{"formula": "As3Ge2Sn", "sg": "C2/m", "xc": "r2SCAN+rVV10", "mean Bader basin volume (Sn) [Å³]": 24.1, "mean Bader basin volume (Ge) [Å³]": 20.6, "mean Bader basin volume (As) [Å³]": 28.5}
{"formula": "Ca2K3O6Rh", "sg": "C2/m", "xc": "r2SCAN meta-GGA", "mean Bader basin volume (K) [Å³]": 17.7, "mean Bader basin volume (Ca) [Å³]": 11.7, "mean Bader basin volume (Rh) [Å³]": 10.9, "mean Bader basin volume (O) [Å³]": 14.6}
{"formula": "BaRbSe4U", "sg": "I4mm", "xc": "r2SCAN+rVV10", "mean Bader basin volume (Rb) [Å³]": 29.3, "mean Bader basin volume (Ba) [Å³]": 31.2, "mean Bader basin volume (U) [Å³]": 19.0, "mean Bader basin volume (Se) [Å³]": 40.2}
{"formula": "Br6Cs2KU", "sg": "Fm-3m", "xc": "r2SCAN+U", "mean Bader basin volume (Cs) [Å³]": 47.1, "mean Bader basin volume (K) [Å³]": 20.0, "mean Bader basin volume (U) [Å³]": 22.2, "mean Bader basin volume (Br) [Å³]": 47.5}
{"formula": "Ag3AuBa2", "sg": "Fmmm", "xc": "r2SCAN meta-GGA", "mean Bader basin volume (Ba) [Å³]": 28.3, "mean Bader basin volume (Ag) [Å³]": 28.9, "mean Bader basin volume (Au) [Å³]": 32.8}
{"formula": "SrBiO(BO3)", "sg": "P21/c", "xc": "r2SCAN meta-GGA", "mean Bader basin volume (Sr) [Å³]": 17.5, "mean Bader basin volume (Bi) [Å³]": 19.7, "mean Bader basin volume (B) [Å³]": 1.6, "mean Bader basin volume (O) [Å³]": 15.5}
{"formula": "Te2Se", "sg": "P63/mmc", "xc": "r2SCAN+rVV10", "mean Bader basin volume (Te) [Å³]": 28.5, "mean Bader basin volume (Se) [Å³]": 28.3}
{"formula": "NiPt12Rh3", "sg": "P4/mmm", "xc": "r2SCAN meta-GGA", "mean Bader basin volume (Ni) [Å³]": 10.0, "mean Bader basin volume (Rh) [Å³]": 13.3, "mean Bader basin volume (Pt) [Å³]": 15.5}
{"formula": "Ga2LaPd4", "sg": "P4_2/mnm", "xc": "r2SCAN meta-GGA", "mean Bader basin volume (La) [Å³]": 21.1, "mean Bader basin volume (Pd) [Å³]": 18.7, "mean Bader basin volume (Ga) [Å³]": 14.2}
{"formula": "As2Ga2K2O", "sg": "C2/m", "xc": "r2SCAN meta-GGA", "mean Bader basin volume (K) [Å³]": 20.7, "mean Bader basin volume (Ga) [Å³]": 14.7, "mean Bader basin volume (As) [Å³]": 35.5, "mean Bader basin volume (O) [Å³]": 16.9}
{"formula": "AgSn3Sr3", "sg": "C2/m", "xc": "r2SCAN meta-GGA", "mean Bader basin volume (Sr) [Å³]": 21.9, "mean Bader basin volume (Ag) [Å³]": 28.6, "mean Bader basin volume (Sn) [Å³]": 42.5}
{"formula": "Co2CrZn", "sg": "P4/mmm", "xc": "r2SCAN meta-GGA", "mean Bader basin volume (Cr) [Å³]": 10.1, "mean Bader basin volume (Co) [Å³]": 12.3, "mean Bader basin volume (Zn) [Å³]": 11.7}
{"formula": "Ba3Pt2ZrO9", "sg": "P63/mmc", "xc": "r2SCAN meta-GGA", "mean Bader basin volume (Ba) [Å³]": 22.5, "mean Bader basin volume (Pt) [Å³]": 12.1, "mean Bader basin volume (Zr) [Å³]": 9.7, "mean Bader basin volume (O) [Å³]": 12.6}
{"formula": "Rh3IrB3", "sg": "R-3", "xc": "r2SCAN meta-GGA", "mean Bader basin volume (Rh) [Å³]": 14.3, "mean Bader basin volume (Ir) [Å³]": 15.2, "mean Bader basin volume (B) [Å³]": 6.3}
{"formula": "Cu4Ge2Y", "sg": "P4_2/mnm", "xc": "r2SCAN meta-GGA", "mean Bader basin volume (Y) [Å³]": 15.0, "mean Bader basin volume (Cu) [Å³]": 13.2, "mean Bader basin volume (Ge) [Å³]": 18.9}
{"formula": "MgCoP2O7", "sg": "P-1", "xc": "r2SCAN+U", "mean Bader basin volume (Mg) [Å³]": 4.8, "mean Bader basin volume (Co) [Å³]": 10.5, "mean Bader basin volume (P) [Å³]": 2.7, "mean Bader basin volume (O) [Å³]": 14.1}
{"formula": "Ni2RhZn3", "sg": "Cmmm", "xc": "r2SCAN meta-GGA", "mean Bader basin volume (Ni) [Å³]": 12.1, "mean Bader basin volume (Rh) [Å³]": 16.1, "mean Bader basin volume (Zn) [Å³]": 10.9}
{"formula": "NiO4TiZn", "sg": "Imma", "xc": "r2SCAN+U", "mean Bader basin volume (Zn) [Å³]": 10.7, "mean Bader basin volume (Ni) [Å³]": 8.6, "mean Bader basin volume (Ti) [Å³]": 6.8, "mean Bader basin volume (O) [Å³]": 12.0}
{"formula": "Co4CuNi7", "sg": "P-3m1", "xc": "r2SCAN meta-GGA", "mean Bader basin volume (Co) [Å³]": 10.4, "mean Bader basin volume (Ni) [Å³]": 10.7, "mean Bader basin volume (Cu) [Å³]": 10.8}
{"formula": "Ag7La3Si4", "sg": "C2/m", "xc": "r2SCAN meta-GGA", "mean Bader basin volume (La) [Å³]": 21.7, "mean Bader basin volume (Ag) [Å³]": 20.2, "mean Bader basin volume (Si) [Å³]": 20.4}
{"formula": "Ca3Ni4Y3", "sg": "Amm2", "xc": "r2SCAN meta-GGA", "mean Bader basin volume (Ca) [Å³]": 16.3, "mean Bader basin volume (Y) [Å³]": 21.6, "mean Bader basin volume (Ni) [Å³]": 28.8}
{"formula": "AuInPtRh", "sg": "Pmmm", "xc": "r2SCAN meta-GGA", "mean Bader basin volume (Rh) [Å³]": 16.0, "mean Bader basin volume (Pt) [Å³]": 18.3, "mean Bader basin volume (Au) [Å³]": 17.6, "mean Bader basin volume (In) [Å³]": 13.7}
{"formula": "CFe3Ti", "sg": "Pm-3m", "xc": "r2SCAN meta-GGA", "mean Bader basin volume (Ti) [Å³]": 10.3, "mean Bader basin volume (Fe) [Å³]": 12.3, "mean Bader basin volume (C) [Å³]": 8.9}
{"formula": "Fe5TiV4", "sg": "P4/mmm", "xc": "r2SCAN meta-GGA", "mean Bader basin volume (Ti) [Å³]": 10.2, "mean Bader basin volume (V) [Å³]": 10.7, "mean Bader basin volume (Fe) [Å³]": 15.1}
{"formula": "TaN", "sg": "I41md", "xc": "r2SCAN meta-GGA", "mean Bader basin volume (Ta) [Å³]": 11.6, "mean Bader basin volume (N) [Å³]": 10.0}
{"formula": "Br8CsV2", "sg": "P-1", "xc": "r2SCAN+U+rVV10", "mean Bader basin volume (Cs) [Å³]": 39.0, "mean Bader basin volume (V) [Å³]": 11.3, "mean Bader basin volume (Br) [Å³]": 38.7}
{"formula": "PtSiTa", "sg": "P-62m", "xc": "r2SCAN meta-GGA", "mean Bader basin volume (Ta) [Å³]": 13.8, "mean Bader basin volume (Pt) [Å³]": 19.9, "mean Bader basin volume (Si) [Å³]": 11.6}
{"formula": "BiO6RuSb", "sg": "P-31c", "xc": "r2SCAN meta-GGA", "mean Bader basin volume (Bi) [Å³]": 18.0, "mean Bader basin volume (Ru) [Å³]": 10.9, "mean Bader basin volume (Sb) [Å³]": 9.2, "mean Bader basin volume (O) [Å³]": 13.5}
{"formula": "AcCl6CsK2", "sg": "P2_1/c", "xc": "r2SCAN+rVV10", "mean Bader basin volume (Cs) [Å³]": 39.1, "mean Bader basin volume (K) [Å³]": 22.0, "mean Bader basin volume (Ac) [Å³]": 24.6, "mean Bader basin volume (Cl) [Å³]": 38.4}
{"formula": "NbScZn6", "sg": "P4/mmm", "xc": "r2SCAN meta-GGA", "mean Bader basin volume (Sc) [Å³]": 11.2, "mean Bader basin volume (Nb) [Å³]": 16.0, "mean Bader basin volume (Zn) [Å³]": 16.2}
{"formula": "Bi3CuPr5", "sg": "P6_3/mcm", "xc": "r2SCAN+rVV10", "mean Bader basin volume (Pr) [Å³]": 24.3, "mean Bader basin volume (Cu) [Å³]": 23.5, "mean Bader basin volume (Bi) [Å³]": 40.3}
{"formula": "Ag3NO3Se", "sg": "R3c", "xc": "r2SCAN meta-GGA", "mean Bader basin volume (Ag) [Å³]": 19.5, "mean Bader basin volume (N) [Å³]": 12.3, "mean Bader basin volume (Se) [Å³]": 8.8, "mean Bader basin volume (O) [Å³]": 13.2}